{"formula": "UOSe", "sg": "P4/nmm", "case": "(113) surface, ending in Se over U", "xc": "DFT-r2SCAN", "surface energy [J m⁻²]": 0.79}
{"formula": "B3N2P (100)", "sg": "I-4m2, No. 119", "case": "4.2 Å thick layer", "xc": "PBEsol+D3(BJ)", "remark": "doubtful: it includes the strain energy of another functional's geometry", "surface energy [J m⁻²]": 2.20}
{"formula": "IrSc6Sb2 (10-10)", "sg": "P-62m, No. 189", "case": "outermost layer Sc, subsurface Sb", "xc": "DFT-r2SCAN", "surface energy [J m⁻²]": 0.99}
{"formula": "Tc3W (20-21)", "sg": "P6_3/mmc, No. 194", "xc": "DFT-r2SCAN", "surface energy [J m⁻²]": 2.78}
{"formula": "AlF3 (001)", "sg": "Cmcm, No. 63", "case": "outermost layer half a layer of F, subsurface F and Al", "xc": "DFT-r2SCAN", "surface energy [J m⁻²]": 0.98}
{"formula": "Ba2Pd3PtTl2In2", "sg": "Pm", "case": "(101) surface", "xc": "DFT-r2SCAN", "surface energy [J m⁻²]": 0.73}
{"formula": "IrPdCuGa", "sg": "F-43m", "case": "(110) surface, 4.2 Å film", "xc": "DFT-r2SCAN", "surface energy [J m⁻²]": 1.72}
{"formula": "V2TiC3 (01-12)", "sg": "P-3m1, No. 164", "xc": "DFT-PBEsol", "surface energy [J m⁻²]": 1.62}
{"formula": "Cr8Ru5", "sg": "R-3m", "case": "(10-11) surface, 3.9 Å film", "xc": "SevenNet-l3i5 (machine-learned potential)", "surface energy [J m⁻²]": 2.03}
{"formula": "Zr4RuPd", "sg": "P4/mmm", "case": "(001) surface", "xc": "DFT-r2SCAN", "surface energy [J m⁻²]": 1.71}
{"formula": "BeB2S4", "sg": "I-4", "case": "(101) surface", "xc": "DFT-r2SCAN", "remark": "may be polar", "surface energy [J m⁻²]": 0.67}
{"formula": "Y3Mg2Pd3", "sg": "P63/mcm", "case": "(11-20) surface", "xc": "DFT-r2SCAN", "surface energy [J m⁻²]": 1.15}